DFT results

DFT (r2SCAN) gives V₂Sr₃H₂O₅ [Immm, orthorhombic] (at T = 300 K) a lattice thermal conductivity κL of an individual 100 nm crystallite along the a axis of 4.9 W/(m·K), a lattice contribution to the thermal conductivity along b within one grain of size 100 nm of 6.6 W/(m·K) and a grain-interior phonon thermal conductivity parallel to c at 100 nm grain size of 3.2 W/(m·K).

DFT (PBEsol) gives Mo₃Ta₂W [Cmm2, orthorhombic] a wavenumber of the lowest-lying optical phonon at the Brillouin zone centre (negative if imaginary) of 67.11 1/cm, a λ of 0.288 and an electron mean free path λ (300 K) of 14.16 nm.

DFT (r2SCAN) predicts that defect chalcopyrite HgGa2Se4 [I-4] has a formation enthalpy of -0.6 eV/atom.

DFT (r2SCAN) predicts that ScVCu4Al2 [P4/mmm] has a mean V spin moment together with the spin it induces in its surroundings of 1.8 μ_B.

hybrid DFT (HSE06) predicts that Cs4(O2)6Cl [Im-3] has a computed bandgap energy of 1.3 eV.

DFT (r2SCAN) gives Nb₄BaO₆ [P4/mmm, tetragonal] a Ba 5d PDOS at EF (states/eV/Ba atom) of 0.031, a Nb 4d PDOS at EF (states/eV/Nb atom) of 0.48 and an O 2p PDOS at EF (states/eV/O atom) of 0.044.

DFT (r2SCAN) predicts that Zn₆Ag₅Pt [Immm, orthorhombic] has a distance between the nearest platinum and zinc atoms of 2.61 Å and a distance between the nearest silver and zinc atoms of 2.68 Å.

hybrid DFT (HSE06) predicts that vanadium incorporated on the Zr site in amorphous ZrAlO (atomic ratio Zr:Al:O = 18.2:18.2:63.6) (remark: this method failed its lab check; a learned potential made the glass) has a standard deviation over sites of the +1/0 transition level above the valence band edge of 0.26 eV, a standard deviation over sites of the 0/-1 transition level above the valence band edge of 0.40 eV and a standard deviation over sites of the -1/-2 transition level above the valence band edge of 0.26 eV.

DFT (r2SCAN) gives Hf4V2Ga3C3 [C2/c] a ρλ along the worst axis of 49.2 ×10⁻¹⁶ Ω m².

DFT (r2SCAN) predicts that NbBi₆O₁₂ [R3̄, rhombohedral] has a formation enthalpy of -1.5 eV/atom.

r2SCAN+rVV10 shifted to the HSE06 gap gives C₁₆H₁₃BrN₂O₄S [P1̄, triclinic] a photon energy at which the direct absorption coefficient reaches 1 μm⁻¹ of 2.93 eV, a computed absorption onset relative to the band gap of 0.06 eV, a photon energy at which the direct absorption coefficient reaches 10 μm⁻¹ of 2.99 eV, an α_direct at λ = 589 nm of 0.00 per μm and an ideal solar conversion efficiency of a 0.5 micron thick PV cell without phonon-assisted absorption of 4.7 %.

DFT (r2SCAN) predicts that CsB3H8 [Cmcm] has a formation energy relative to the convex hull of 41 meV per atom, an atomisation energy per atom of 3.44 eV/atom and a crystal density of 2.06 g/cc.